Computed values

compound  space group  case  functional  remark  result
BaPtZnSn2 (100)  P4/nmm, No. 129  top layer BaPtZnSn2, then BaPtZnSn2  DFT (r2SCAN)  -  work function 3.6 eV
Zr2PdH2  I4/mmm  -  DFT (r2SCAN)  -  states at the Fermi level 0.68 per eV per atom
Ba2Au4GeSb3  P-4m2, No. 115  -  r2SCAN+rVV10  -  colour CIELAB (L*) 75; colour CIELAB (a*) -3; colour CIELAB (b*) 0.00; colour CIELAB (C*) 3
ThB2C  R-3m, No. 166  -  DFT (r2SCAN)  -  mean Bader basin volume (Th) 19.8 Å³; mean Bader basin volume (B) 8.0 Å³; mean Bader basin volume (C) 13.7 Å³
interfacial Al occupying an Ge-or-Si site in the PtSi(110)/Si0.5Ge0.5(111) contact  -  1.25×10¹⁴/cm²  DFT (r2SCAN)  the Fermi level reaches a band edge; an idealized interface; this method failed its lab check  shift of the electron barrier (doped less clean) -0.01 eV
Sr2CaBi2  P-3m1, No. 164  300 K  r2SCAN+rVV10  -  lattice thermal conductivity 1.4 W/(m K); isotopically pure lattice thermal conductivity 1.4 W/(m K); lattice thermal conductivity in 100 nm grains 1.0 W/(m K); lattice thermal diffusivity 1.3 mm²/s; isochoric heat capacity 1.06 MJ/(m³ K); heat capacity weighted anharmonic linewidth percent of frequency 3.4
B2 TiRu  Pm-3m  +2.25% shear strain between [110] and [001]  DFT (LDA)  -  reflectance at 589 nm 62.43 %; refractive index at 589 nm 5.744; extinction coefficient at 589 nm 3.960; refractive index at 193 nm 0.748; extinction coefficient at 193 nm 2.771
YMoN3  Ama2  -  r2SCAN+SOC  The undoped crystal's own electrons and holes change the coefficient by 10 μV/K or more up to 10¹⁸ per cm³ at 900 K, and the second set's often at heavier doping and lower temperature too. Those values hang on the gap, and on giving electrons and holes the same relaxation time. r2SCAN usually makes a gap too narrow. HSE06 gives these bands a gap of 1.98 eV  undoped conductivity over relaxation time (600 K) 6.6e-05 ×10¹⁸ per Ω m s; undoped conductivity over relaxation time (900 K) 0.0065 ×10¹⁸ per Ω m s
CaLa2Au6  P6/mmm  -  DFT (r2SCAN)  -  states at Fermi level with spin-orbit coupling 0.69 per eV per atom
PtIn5  I4/mcm, No. 140  -  DFT (r2SCAN)  -  permittivity at 633 nm (ε1) -21; permittivity at 633 nm (ε2) 41
rhombohedral LAO  R-3c, No. 167  O-site Cl  r2SCAN with HSE06 band edges  further charges may be stable  unpaired electrons (charge +1) 0.00; unpaired electrons (charge 0) 1
ZrTaNb6  Amm2, No. 38  -  optB86b-vdW  -  density of states within about 0.2 eV of the Fermi level 1.578 states/eV per atom
ordered InP0.25Sb0.75 (11-20)  R3m, No. 160  film thickness 11.2 Å  DFT-PBEsol  -  surface electron affinity 4.1 eV
Mg2Cd2Te3Se  C2  (100) surface, ending in Mg (out of MgCd) over TeSe, MgCd and 2 Te, from the bulk band edges  r2SCAN+rVV10  -  surface ionization energy 6.9 eV
Sc2RuNi  P4/mmm, No. 123  -  DFT (LDA)  -  lowest optical phonon at the zone centre (negative if imaginary) 142.2 cm⁻¹
MoFe2Pt  I-4m2, No. 119  -  r2SCAN+SOC  -  magnetic anisotropy constant 2.20 MJ/m³; magnetic anisotropy energy 0.37 meV per magnetic atom; magnetic anisotropy field 6.6 T; magnetic hardness parameter 2.00; bound on the energy product 138 kJ/m³; spin magnetisation 0.83 T